Calculated properties

Crystal & Symmetry & Method & Result \\
\hline
LaTaN$_3$ & C2/m, monoclinic & DFT-r2SCAN & energy above the convex hull 89 meV atom⁻¹; E$_{coh}$ 6.59 eV/atom; density 8.11 g/cm3; formation energy E$_f$ calculated with spin–orbit coupling (SOC) -1.342 eV/atom \\
OsO2F3 & P21/c & r2SCAN+rVV10 & energy above the convex hull 22 meV atom⁻¹; E$_{coh}$ 4.37 eV/atom; density 5.98 g/cm3; formation energy E$_f$ calculated with spin–orbit coupling (SOC) -1.552 eV/atom \\
BiNiTaO$_6$ & P4$_2$nm, tetragonal & r2SCAN+U & energy above the convex hull 60 meV atom⁻¹; density 8.39 g/cm3; formation energy E$_f$ calculated with spin–orbit coupling (SOC) -1.846 eV/atom \\
HgPaCl$_4$ & Imma, orthorhombic & r2SCAN+rVV10 & energy above the convex hull 161 meV atom⁻¹; E$_{coh}$ 3.89 eV/atom; density 4.71 g/cm3; formation energy E$_f$ calculated with spin–orbit coupling (SOC) -1.734 eV/atom \\
Bi$_2$Se$_2$S & Pnma, orthorhombic & r2SCAN+rVV10 & energy above the convex hull 9 meV atom⁻¹; E$_{coh}$ 3.15 eV/atom; density 7.47 g/cm3; formation energy E$_f$ calculated with spin–orbit coupling (SOC) -0.326 eV/atom \\